Simulation summary

Q: What does r2SCAN+U give for Mn2FeMoO6 (P1, no. 1)?
A: The formation energy is -1.9 eV/atom.

Q: What does r2SCAN give for Nb2Fe3Ru (P6_3/mmc, no. 194)?
A: The mean Nb Bader volume is 14.8 Å^3, the mean Fe Bader volume is 12.5 Å^3 and the mean Ru Bader volume is 17.8 Å^3.

Q: What does r2SCAN+rVV10 give for Cs3MoS3 (C2/m)?
A: The dNN(Mo–Mo) is 2.29 Å, the distance between the nearest molybdenum and sulfur atoms is 2.31 Å and the distance between the nearest cesium and sulfur atoms is 3.34 Å.

Q: What does PET-OMat-S+D3(BJ) (machine-learned potential) give for Cd3Mg2SeTe4 (I-4m2, no. 119)?
A: The wavenumber of the lowest-lying optical phonon at the Brillouin zone centre (negative if imaginary) is 27.56 cm⁻¹.

Q: What does r2SCAN give for Ba2MgIn (Fm-3m, no. 225)?
A: The ε′(633 nm) is -7.4 and the optical dielectric constant (imaginary part, 633 nm) is 20.

Task: estimate the r2SCAN result for MgAs2O4 (P4_2/mbc, no. 135).
Answer: net magnetization 0.0 Bohr magnetons per atom

Q: What does PET-OMat-S (machine-learned potential) give for BaCaZnSe3 (Cmcm)?
A: The formation energy is -1.6 eV/atom.

Task: estimate the HSE06 + spin-orbit coupling result for p-type carriers in CaAl2Si2-type BaCd2As2.
Answer: (S²σ/τ)_max at T = 300 K subject to abs(S) ≥ 100 μV/K 4.9 ×10¹⁰ W/(m K² s), (S²σ/τ)_max at T = 600 K subject to abs(S) ≥ 100 μV/K 19 ×10¹⁰ W/(m K² s) and (S²σ/τ)_max at T = 900 K subject to abs(S) ≥ 100 μV/K 45 ×10¹⁰ W/(m K² s)